antifluorite Rb2S (Fm-3m), at 4 GPa by DFT (PBEsol) (remark: without LO-TO splitting) => top optical phonon 198 cm-1
Mg$_{2}$RhPd (Fm$\bar{3}$m) by phonons alone in r2SCAN, at 300 K => mean free path of electrons at 300 K in r2SCAN 39.5 nm